Crystal, Space group, Case, Method, Remark, Result
monoclinic Zn2Pd8Sb, C2/m, -, PBEsol, -, atomic volume 14.8 Å^3/atom
cubic PtFe4Ti, F-43m, -, r2SCAN, -, DOS(EF) (with SOC) 0.92 per eV per atom; cohesive energy Ec including the spin-orbit interaction 4.95 eV atom⁻¹
A-type dysprosium oxide, -, "F dopant on an O site, Wyckoff position 2d (1/3, 2/3, 0.65), most favorable growth conditions for the defect", r2SCAN with HSE06 band edges, -, ΔHf (EF = E_VBM + Eg/2) -0.99 eV
monoclinic V2Nb3Ge, P2_1/m, -, r2SCAN, -, maximum magnetic moment on an individual atom 1.04 Bohr magnetons; μ0M 0.00 T; magnitude of the spin polarization at the Fermi level 0.00 %; energy of the lowest non-ferromagnetic order relative to the ferromagnetic state -5 meV per magnetic atom
monoclinic UNaICl4, C2/m, -, HSE06, -, largest magnitude of the magnetisation integrated over one U-centred atomic sphere 1.86 Bohr magnetons
hexagonal niobium diselenide, P-62c, -, r2SCAN+rVV10, the magnetic order is undecided, magnetic moment 0.30 Bohr magnetons per atom
Sr3CuIrO6, C2/c, -, r2SCAN, -, spacing between the uppermost valence band and the next one of like spin 0.18 eV
trigonal SbTe, P-3m1, "Bi dopant on a Sb site (site 1 of 3), 1 of 24 replaced", optB88-vdW, -, theoretical HOMO-LUMO gap 0.000 eV
tetragonal InRuSc2, P4/mmm, -, r2SCAN, -, intraband plasma frequency Ωp 4.3 eV; root-mean-square Fermi velocity 0.68 ×10⁶ m/s; ħω_ln 16 meV; Allen–Dynes root-mean-square phonon frequency ω2 20 meV; EPC constant λ × second moment of the phonon energy ⟨ω²⟩ 83 meV²; phonon energy at which the cumulative electron-phonon coupling λ(ω) reaches half its total 14 meV
triclinic FeNi19O20, P-1, -, r2SCAN+U, -, μ0M 0.06 T
orthorhombic La2S2Se, Immm, -, r2SCAN, -, hole effective mass mh* harmonically averaged over directions 0.686 m_0; Hill shear modulus 16.30 GPa; VRH-averaged elastic modulus E 44.08 GPa; ν_VRH 0.352; longitudinal sound speed in the polycrystalline material 4.125 km s⁻¹
triclinic WLi4O5, P-1, hole carriers, HSE06 + spin-orbit coupling, -, 300 K Seebeck coefficient when doped to 1e+18 carriers per cubic centimeter 764 μV K⁻¹; 300 K Seebeck coefficient when doped to 1e+19 carriers per cubic centimeter 566 μV K⁻¹; 300 K Seebeck coefficient when doped to 1e+20 carriers per cubic centimeter 368 μV K⁻¹; 300 K Seebeck coefficient when doped to 1e+21 carriers per cubic centimeter 175 μV K⁻¹
Mg2HfZrN4, P2/m, electrons, r2SCAN + spin-orbit coupling, -, largest ratio of power factor to scattering time at 300 K 10 ×10¹⁰ W/(m K² s); largest ratio of power factor to scattering time at 600 K 29 ×10¹⁰ W/(m K² s); largest ratio of power factor to scattering time at 900 K 53 ×10¹⁰ W/(m K² s)
Cmc21 MoP2(010) on R-3m BaTiF6(11-20), -, -, r2SCAN+rVV10, -, minimum distance across the interface d_min 2.86 angstrom; potential step due to the interface dipole 0.00274 eV
monoclinic Bi3AgTe5, C2/m, "Te vacancy, most favourable growth environment for this defect, position 4i, (x, y, z) = (0.34, 0, 0.76)", r2SCAN+rVV10 with HSE06 band edges, further charges may be stable, ΔHf (EF = E_VBM + Eg/2) 1.41 eV
P4/nmm Bi2OS2 (001)/Pnma strontium zirconate (010) interface, -, -, r2SCAN+rVV10, -, work of interfacial separation 1.17 J m-2; minimum distance across the interface d_min 2.75 angstrom; potential step due to the interface dipole 0.64 eV